tetragonal CuIr3Mg4 (I4/mmm) | r2SCAN meta-GGA | bulk modulus: 135 GPa
MgZr2Pt (P4mm) | r2SCAN meta-GGA | bulk modulus: 98 GPa
NH3 (P213) | r2SCAN+rVV10 | bulk modulus: 10 GPa [measured: bulk modulus 7.56 GPa (ice)]
orthorhombic Cu3P4Sr2 (Ibam) | r2SCAN meta-GGA | bulk modulus: 80 GPa
trigonal OSc2Ti6 (P-3m1) | DFT (PBEsol) | bulk modulus: 108 GPa
monoclinic manganese(IV) selenite (P21/c) | r2SCAN+U | bulk modulus: 41 GPa
tetragonal Fe10Ga4GeV5 (I4/m) | r2SCAN meta-GGA | bulk modulus: 159 GPa
rhombohedral Hf3Ru4Y (R-3m) | r2SCAN meta-GGA | bulk modulus: 182 GPa